Computed values

According to r2SCAN+rVV10, monoclinic AsBa<sub>2</sub>BiSn [P2<sub>1</sub>/m] (temp. 300 K) has a median speed of the phonons responsible for heat conduction along the hardest heat-flow direction of 0.82 km/s and a median lifetime of the phonons responsible for heat conduction along the hardest heat-flow direction of 6.5 ps.
According to HSE06 hybrid DFT, monoclinic AgBaF<sub>6</sub>Ni [C2] has a calculated bandgap energy of 2.40 eV.
According to r2SCAN+rVV10, orthorhombic AgKS<sub>2</sub>Zn [Cmme] has a Bader volume averaged over K sites of 22.6 Å³, a Bader volume averaged over Ag sites of 22.6 Å³, a Bader volume averaged over Zn sites of 12.5 Å³ and a Bader volume averaged over S sites of 29.9 Å³.
According to r2SCAN+rVV10, C5H5Ag2Cl2NS [P21/c] has a stiffness coefficient c<sub>46</sub> of 1.1 GPa.
At the r2SCAN meta-GGA level, orthorhombic MgYZn<sub>10</sub> [Pmmm] shows a volume per atom of 16.2 Å³/atom.
At the MACE-MPA-0 (machine-learned potential) level, NiZn13 [C2/m] shows a softest optical mode frequency at q = 0 (negative if unstable) of 38.34 1/cm.
At the r2SCAN+U level, monoclinic Na<sub>4</sub>NiO<sub>6</sub>Se [C2] shows a magnetic moment per atom of 0.00 μB/atom.
According to r2SCAN meta-GGA, hexagonal CSbTi<sub>2</sub> [P6<sub>3</sub>/mmc] has a stiffness coefficient c<sub>11</sub> of 203 GPa, a stiffness coefficient c<sub>12</sub> of 156 GPa, a stiffness coefficient c<sub>13</sub> of 89.4 GPa, a stiffness coefficient c<sub>33</sub> of 241 GPa and a stiffness coefficient c<sub>44</sub> of 98.2 GPa.
According to r2SCAN+rVV10, cubic GeTe (100) with a cubic LuS (100) overlayer (remark: this method failed a lab check: work of separation) has an ideal work of separation (W<sub>sep</sub>) of 1.03 J/m2.
At the r2SCAN meta-GGA level, cubic Rh<sub>2</sub>Sc [Fd-3m] shows a volume per atom of 16.2 Å³/atom.
According to r2SCAN with the gap of HSE06, with independent particles, trigonal Bi<sub>2</sub>O<sub>2</sub>Te [P-3m1] has an extinction coefficient k of the film at 365 nm of 2.34 and a film refractive index at 365 nm of 3.44.
According to r2SCAN meta-GGA, SrPdAs2 [Cmcm] has a Sr 4d contribution to N(E<sub>F</sub>) in states per eV per Sr atom of 0.15, a Pd 4d contribution to N(E<sub>F</sub>) in states per eV per Pd atom of 0.26, an As 4s contribution to N(E<sub>F</sub>) in states per eV per As atom of 0.031 and an As 4p contribution to N(E<sub>F</sub>) in states per eV per As atom of 0.35.
According to r2SCAN+rVV10, orthorhombic BrCl<sub>2</sub>Cs<sub>5</sub>O [Immm] has a ⟨q<sub>Bader</sub>⟩(Cs) of 0.81 e, a ⟨q<sub>Bader</sub>⟩(O) of -1.47 e, a ⟨q<sub>Bader</sub>⟩(Br) of -0.85 e and a ⟨q<sub>Bader</sub>⟩(Cl) of -0.86 e.
At the RPA+ on r2SCAN's orbitals level, P interstitial migration in ordered zinc-blende As<sub>2</sub>GaIn (+1 charge state) shows an energy barrier for diffusion within the (0 0 1) plane of 0.92 eV.
According to r2SCAN meta-GGA, tetragonal GeLa<sub>2</sub>Pt<sub>4</sub>Sb<sub>3</sub> [P-4m2] has a density of 11.2 g/cc.
According to r2SCAN meta-GGA, tetragonal Ga<sub>3</sub>Ti<sub>4</sub>V [I4/mmm] has a shear modulus of elasticity of 56.9 GPa, a Young's modulus E of 150 GPa, a Poisson's ratio (μ) of 0.32, a density of 6.12 g/cc, a bulk modulus (K) of 137 GPa and a Ranganathan–Ostoja-Starzewski anisotropy index of 2.9.
At the r2SCAN+rVV10 shifted to the HSE06 gap level, SbOF [Pnma] shows a n(0) of 2.07, an electronic dielectric constant of 4.30, an index of refraction n for 589 nm light of 2.13, a Δn(λ → ∞) of 0.141, a birefringence at a wavelength of 589 nm of 0.146 and an Abbe no. of 25.
According to DFT (PBEsol), the (100) surface of LaCu2GaSn [P4/nmm] (8.7 Å film) (remark: doubtful: the cells may differ in a second way, such as a distortion that only some of them made, so their differences needn't come from the stated change) has a specific surface energy of 1.29 J/m2.
At the r2SCAN meta-GGA level, tetragonal CuHfPt<sub>6</sub> [P4/mmm] shows a CIE L* of 82, an a* coordinate in CIELAB color space of -5, a color parameter b* of -3 and a C* (CIELAB color) of 6.
According to PBE0, Hf on Al's site next to Y on Al's site in wurtzite AlN [P63mc] has a binding energy of the complex ((Hf<sub>Al</sub>-Y<sub>Al</sub>)<sup>•</sup> from Hf<sub>Al</sub><sup>•</sup> + Y<sub>Al</sub><sup>×</sup>, energy cost of separating the pair) of 0.00 eV, a binding energy of the complex ((Hf<sub>Al</sub>-Y<sub>Al</sub>)<sup>×</sup> from Hf<sub>Al</sub><sup>×</sup> + Y<sub>Al</sub><sup>×</sup>, energy cost of separating the pair) of 0.41 eV and a binding energy of the complex ((Hf<sub>Al</sub>-Y<sub>Al</sub>)′ from Hf<sub>Al</sub>′ + Y<sub>Al</sub><sup>×</sup>, energy cost of separating the pair) of 0.68 eV.
According to r2SCAN meta-GGA, cubic AuIn<sub>2</sub> [Fm-3m] (ε_[110] = +1.5%, uniaxial) has a softest optical mode frequency at q = 0 (negative if unstable) of 111.2 1/cm.
According to HSE06 hybrid DFT, Ag2AuIrS4 [Pbam] has a magnetic moment per atom of 0.00 μB/atom.
At the r2SCAN meta-GGA level, tetragonal Ba<sub>2</sub>C [P4/mmm] shows a D(E<sub>F</sub>) of 0.69 per eV per atom.
According to r2SCAN meta-GGA, monoclinic As<sub>3</sub>C<sub>3</sub>Ti<sub>4</sub>Zr<sub>2</sub> [C2/c] has an E<sub>form</sub> of -1.02 eV/atom.